DFT results

Ga4TeSeS2 (#156) by PET-MAD-S 1.6+D3(BJ) (machine-learned potential) -> unit-cell volume 193.5 Å³, number of formula units Z 1
NbFeIr2 (P4/mmm) by r2SCAN meta-GGA -> unit-cell volume 57.80 Å³, number of atoms in the cell 4, volume per atom 14.45 Å³
AlTi2O5 (#12) by r2SCAN meta-GGA -> unit-cell volume (Z = 4) 347.2 Å³
ScIr6Ga5 (Immm) by r2SCAN meta-GGA -> unit-cell volume 341.0 Å³, number of atoms in the cell 24, volume per atom 14.21 Å³